Compound  Space group  Functional  Remark  Result
HfTi₂VO₈  No. 3  DFT (PBE)  another spin order may be lower  total magnetization per formula unit 1.00 μ_B
YLuTi2O6  P-3m1  DFT-LDA  -  total magnetization per formula unit 0.00 μ_B
ZnBe₂Se₃  No. 44  r2SCAN meta-GGA  -  magnetic moment 0.00 μB per formula unit
CaPtP  P-6m2  r²SCAN+rVV10  -  net moment 0.00 μB/formula unit
Ba₁₂MoSn₄P₁₁  No. 1  r²SCAN+rVV10  the magnetic order is undecided  magnetic moment 3.00 μB per formula unit
RbAgSnBi₂  No. 12  r2SCAN meta-GGA  -  net magnetic moment 0.00 μB per formula unit
inverse spinel Mg2TiO4  Imma  r2SCAN meta-GGA  -  net magnetic moment 0.00 μB per formula unit
La₅NiPb₃  No. 193  DFT (PBE)  -  total spin moment 0.00 μB/formula unit
LiNi₃AlO₅  No. 8  r²SCAN+U  -  net magnetic moment 0.00 μB per formula unit
La₃EuZr₄O₁₄  No. 166  r2SCAN meta-GGA  -  total magnetic moment 6.00 μB per formula unit
Zr3Tc  Immm  r2SCAN meta-GGA  -  magnetic moment per formula unit 0.00 μB
MgP₂  No. 15  r2SCAN meta-GGA  -  magnetic moment 0.00 μB per formula unit